DFT-r2SCAN run on intermetallic LiRh3 (P-6m2, hexagonal) (remark: the magnetic order is undecided) finished: net spin moment = 0.28 μ_B/atom
DFT-HSE06 run on thallium copper sulfide TlCu4S3 (P4/mmm, tetragonal) finished: net spin moment = 0.00 μ_B/atom
DFT-r2SCAN run on rubidium cobalt manganese oxide RbCoMn2O4 (I-4, tetragonal) finished: net spin moment = 0.75 μ_B/atom
DFT-r2SCAN run on intermetallic CoIr3Be3 (R-3, rhombohedral) finished: net spin moment = 0.34 μ_B/atom